| crystal | symmetry | method | result |
|---|---|---|---|
| zirconium selenide (Zr2Se3) | C2/m, No. 12 | DFT-r2SCAN | unit cell volume (Z = 4) 465.0 Å³ |
| silver copper aluminum sulfide (AgCuAl2S4) | I-42m, No. 121 | DFT-r2SCAN | unit cell volume (Z = 2) 315.2 Å³ |